DFT results

Ag2Hf(PO4)2 (space group P-3), n-type conduction by HSE06+SOC -> S (300 K, doping 1e+18 cm⁻³) -425 uV/K, S (300 K, doping 1e+19 cm⁻³) -233 uV/K, S (300 K, doping 1e+20 cm⁻³) -80 uV/K
strontium pyroborate (space group P21/c), hole carriers by HSE06+SOC -> S (300 K, doping 1e+18 cm⁻³) 716 uV/K, S (300 K, doping 1e+19 cm⁻³) 517 uV/K, S (300 K, doping 1e+20 cm⁻³) 318 uV/K, S (300 K, doping 1e+21 cm⁻³) 112 uV/K
YGa2BO6 (space group C2/c), hole carriers by HSE06+SOC -> S (300 K, doping 1e+18 cm⁻³) 651 uV/K, S (300 K, doping 1e+19 cm⁻³) 454 uV/K, S (300 K, doping 1e+20 cm⁻³) 266 uV/K, S (300 K, doping 1e+21 cm⁻³) 124 uV/K
TiAsTe (space group Immm), n-type conduction by r2SCAN+SOC (remark: The undoped crystal's own electrons and holes change the coefficient by 10 μV/K or more up to 10²⁰ per cm³ at 300 K, up to 10²¹ at 600 K and up to 10²¹ at 900 K, and the second set's often at heavier doping and lower temperature too. Those values, of which some even have their sign reversed, hang on the overlap, and on giving electrons and holes the same relaxation time. r2SCAN can close a real gap. HSE06 gives these bands no gap) -> S (300 K, doping 1e+18 cm⁻³) 11 uV/K, S (300 K, doping 1e+19 cm⁻³) 11 uV/K, S (300 K, doping 1e+20 cm⁻³) 6 uV/K, S (300 K, doping 1e+21 cm⁻³) -43 uV/K